GaAs/In₀.₀₆₂₅Ga₀.₉₃₇₅As₀.₆₂₅P₀.₃₇₅ heterojunction (substrate: GaAs(001)) by HSE06 + SOC -> CBM of In₀.₀₆₂₅Ga₀.₉₃₇₅As₀.₆₂₅P₀.₃₇₅ relative to GaAs 0.120 eV, VBM of GaAs relative to In₀.₀₆₂₅Ga₀.₉₃₇₅As₀.₆₂₅P₀.₃₇₅ 0.121 eV, calculated energy gap of GaAs 1.304 eV, calculated energy gap of In₀.₀₆₂₅Ga₀.₉₃₇₅As₀.₆₂₅P₀.₃₇₅ 1.545 eV
AlAsP (18.75% P)/GaAs heterojunction (substrate: GaAs(001)) by HSE06 + SOC -> CBM of GaAs relative to AlAs₀.₈₁₂₅P₀.₁₈₇₅ -0.003 eV, VBM of AlAs₀.₈₁₂₅P₀.₁₈₇₅ relative to GaAs -0.652 eV, calculated energy gap of AlAs₀.₈₁₂₅P₀.₁₈₇₅ 1.959 eV, calculated energy gap of GaAs 1.304 eV
K0.5Na0.5NbO3/K0.5Ag0.5Ta0.25Nb0.75O3 on K0.5Ag0.5Ta0.25Nb0.75O3(001) by a dielectric-dependent hybrid + SOC (remark: this method failed a lab check: barrier for electrons) -> CBM of K₀.₅Ag₀.₅Ta₀.₂₅Nb₀.₇₅O₃ relative to K₀.₅Na₀.₅NbO₃ 0.010 eV
AlAsSb (87.5% Sb)/In₀.₁₂₅Al₀.₈₁₂₅Ga₀.₀₆₂₅As heterojunction (substrate: InP(001)) by HSE06 + SOC -> CBM of In₀.₁₂₅Al₀.₈₁₂₅Ga₀.₀₆₂₅As relative to AlAs₀.₁₂₅Sb₀.₈₇₅ -0.184 eV, VBM of AlAs₀.₁₂₅Sb₀.₈₇₅ relative to In₀.₁₂₅Al₀.₈₁₂₅Ga₀.₀₆₂₅As 0.684 eV, calculated energy gap of AlAs₀.₁₂₅Sb₀.₈₇₅ 1.176 eV, calculated energy gap of In₀.₁₂₅Al₀.₈₁₂₅Ga₀.₀₆₂₅As 1.677 eV
β-(Al0.625Ga0.375)2O3/β-(Al0.75Ga0.25)2O3 heterojunction (substrate: β-(Al0.75Ga0.25)2O3(001)) by a dielectric-dependent hybrid + SOC -> CBM of β-(Al0.75Ga0.25)2O3 relative to β-(Al0.625Ga0.375)2O3 0.195 eV, calculated energy gap of β-(Al0.625Ga0.375)2O3 6.755 eV, calculated energy gap of β-(Al0.75Ga0.25)2O3 7.041 eV
In₀.₂₅Ga₀.₇₅As₀.₀₆₂₅Sb₀.₉₃₇₅/In₀.₂₅Al₀.₇₅As₀.₃₇₅Sb₀.₆₂₅ heterojunction (substrate: GaSb(001)) by HSE06 + SOC -> CBM of In₀.₂₅Al₀.₇₅As₀.₃₇₅Sb₀.₆₂₅ relative to In₀.₂₅Ga₀.₇₅As₀.₀₆₂₅Sb₀.₉₃₇₅ 0.503 eV, VBM of In₀.₂₅Ga₀.₇₅As₀.₀₆₂₅Sb₀.₉₃₇₅ relative to In₀.₂₅Al₀.₇₅As₀.₃₇₅Sb₀.₆₂₅ 0.550 eV, calculated energy gap of In₀.₂₅Ga₀.₇₅As₀.₀₆₂₅Sb₀.₉₃₇₅ 0.345 eV, calculated energy gap of In₀.₂₅Al₀.₇₅As₀.₃₇₅Sb₀.₆₂₅ 1.40 eV
ZnSSe (25% Se)/ZnS heterojunction (substrate: ZnS(001)) by HSE06 + SOC -> CBM of ZnS relative to ZnS₀.₇₅Se₀.₂₅ 0.063 eV, VBM of ZnS₀.₇₅Se₀.₂₅ relative to ZnS 0.313 eV, calculated energy gap of ZnS₀.₇₅Se₀.₂₅ 3.012 eV, calculated energy gap of ZnS 3.388 eV
In₀.₅Al₀.₅As₀.₁₂₅P₀.₈₇₅/AlAs heterojunction (substrate: GaAs(001)) by HSE06 + SOC -> CBM of AlAs relative to In₀.₅Al₀.₅As₀.₁₂₅P₀.₈₇₅ -0.073 eV, VBM of In₀.₅Al₀.₅As₀.₁₂₅P₀.₈₇₅ relative to AlAs -0.111 eV, calculated energy gap of In₀.₅Al₀.₅As₀.₁₂₅P₀.₈₇₅ 2.156 eV, calculated energy gap of AlAs 1.971 eV
KTa₀.₅Nb₀.₅O₃/AgTaO₃ heterojunction (substrate: KTa₀.₅Nb₀.₅O₃(001)) by a dielectric-dependent hybrid + SOC (remark: this method failed a lab check: barrier for electrons) -> CBM of AgTaO₃ relative to KTa₀.₅Nb₀.₅O₃ 0.519 eV
Al₀.₂₅Ga₀.₇₅As₀.₀₆₂₅Sb₀.₉₃₇₅/InGaAs (75% In) heterojunction (substrate: GaSb(001)) by HSE06 + SOC -> CBM of In₀.₇₅Ga₀.₂₅As relative to Al₀.₂₅Ga₀.₇₅As₀.₀₆₂₅Sb₀.₉₃₇₅ -1.006 eV, VBM of Al₀.₂₅Ga₀.₇₅As₀.₀₆₂₅Sb₀.₉₃₇₅ relative to In₀.₇₅Ga₀.₂₅As 0.372 eV, calculated energy gap of Al₀.₂₅Ga₀.₇₅As₀.₀₆₂₅Sb₀.₉₃₇₅ 0.827 eV, calculated energy gap of In₀.₇₅Ga₀.₂₅As 0.194 eV
AlGaSb (75% Al)/InGaSb (6.25% In) heterojunction (substrate: InAs(001)) by HSE06 + SOC -> CBM of In₀.₀₆₂₅Ga₀.₉₃₇₅Sb relative to Al₀.₇₅Ga₀.₂₅Sb -0.445 eV, VBM of Al₀.₇₅Ga₀.₂₅Sb relative to In₀.₀₆₂₅Ga₀.₉₃₇₅Sb -0.352 eV, calculated energy gap of Al₀.₇₅Ga₀.₂₅Sb 1.313 eV, calculated energy gap of In₀.₀₆₂₅Ga₀.₉₃₇₅Sb 0.516 eV